{"compound": "ScHf2N3", "space_group": "P-3m1", "method": "r2SCAN", "VLT (10 nm film) [%]": 79, "hyperbolic window width [eV]": 0.00, "average interband dielectric loss factor ε″ over the 800–2500 nm band": 15}
{"compound": "orthorhombic W₃O₈", "space_group": "Cmmm, No. 65", "method": "r²SCAN+U", "VLT (10 nm film) [%]": 91, "hyperbolic window width [eV]": 1.33, "average interband dielectric loss factor ε″ over the 800–2500 nm band": 3.8}
{"compound": "tetragonal Sc₂HfGaC", "space_group": "P4/mmm, No. 123", "method": "r2SCAN", "VLT (10 nm film) [%]": 19, "hyperbolic window width [eV]": 0.01, "average interband dielectric loss factor ε″ over the 800–2500 nm band": 3.2}
{"compound": "tetragonal Cs₂KAg₂Br₇", "space_group": "I4/mmm, No. 139", "method": "r²SCAN+rVV10", "VLT (10 nm film) [%]": 91, "hyperbolic window width [eV]": 0.50, "average interband dielectric loss factor ε″ over the 800–2500 nm band": 5.4}
{"compound": "CsTl2(CO3)2", "space_group": "P-1", "method": "r2SCAN", "VLT (10 nm film) [%]": 86, "hyperbolic window width [eV]": 0.60, "average interband dielectric loss factor ε″ over the 800–2500 nm band": 1.2}
{"compound": "tetragonal Sc₃ZrPt₄", "space_group": "I4/mmm, No. 139", "method": "r2SCAN", "VLT (10 nm film) [%]": 54, "hyperbolic window width [eV]": 0.00, "average interband dielectric loss factor ε″ over the 800–2500 nm band": 13}
{"compound": "tetragonal SrCu₄Al₂", "space_group": "I4/mcm, No. 140", "method": "r2SCAN", "VLT (10 nm film) [%]": 41, "hyperbolic window width [eV]": 0.00, "average interband dielectric loss factor ε″ over the 800–2500 nm band": 31}
{"compound": "orthorhombic Sr₂Ag₃", "space_group": "Cmcm, No. 63", "method": "r2SCAN", "VLT (10 nm film) [%]": 41, "hyperbolic window width [eV]": 0.00, "average interband dielectric loss factor ε″ over the 800–2500 nm band": 24}
{"compound": "CsScCl3", "space_group": "P63/mmc", "method": "r²SCAN+rVV10", "VLT (10 nm film) [%]": 97, "hyperbolic window width [eV]": 1.39, "average interband dielectric loss factor ε″ over the 800–2500 nm band": 0.23}
{"compound": "tetragonal CaPdAs", "space_group": "I4₁md, No. 109", "method": "r2SCAN", "VLT (10 nm film) [%]": 40, "hyperbolic window width [eV]": 0.14, "average interband dielectric loss factor ε″ over the 800–2500 nm band": 15}
{"compound": "trigonal Sc₃P₂Se", "space_group": "P3̄m1, No. 164", "method": "r2SCAN", "VLT (10 nm film) [%]": 47, "hyperbolic window width [eV]": 0.23, "average interband dielectric loss factor ε″ over the 800–2500 nm band": 9.8}
{"compound": "orthorhombic Y₃AsSe₂", "space_group": "Immm, No. 71", "method": "r2SCAN", "VLT (10 nm film) [%]": 83, "hyperbolic window width [eV]": 0.00, "average interband dielectric loss factor ε″ over the 800–2500 nm band": 5.2}
{"compound": "monoclinic LaY₂ZrN₄", "space_group": "P2/m, No. 10", "method": "r2SCAN", "VLT (10 nm film) [%]": 77, "hyperbolic window width [eV]": 0.00, "average interband dielectric loss factor ε″ over the 800–2500 nm band": 0.77}
{"compound": "monoclinic Cs(NH₃)₂Te", "space_group": "C2/c, No. 15", "method": "r²SCAN+rVV10", "VLT (10 nm film) [%]": 97, "hyperbolic window width [eV]": 1.56, "average interband dielectric loss factor ε″ over the 800–2500 nm band": 0.00}
{"compound": "SrCaAu2Al2", "space_group": "P-3m1", "method": "r2SCAN", "VLT (10 nm film) [%]": 41, "hyperbolic window width [eV]": 0.23, "average interband dielectric loss factor ε″ over the 800–2500 nm band": 27}
{"compound": "trigonal LaY₂Se₃", "space_group": "P3̄m1, No. 164", "method": "r²SCAN+rVV10", "VLT (10 nm film) [%]": 74, "hyperbolic window width [eV]": 0.00, "average interband dielectric loss factor ε″ over the 800–2500 nm band": 4.5}
{"compound": "Mg2PdCuGe2", "space_group": "Ibam", "method": "r2SCAN", "VLT (10 nm film) [%]": 53, "hyperbolic window width [eV]": 0.00, "average interband dielectric loss factor ε″ over the 800–2500 nm band": 30}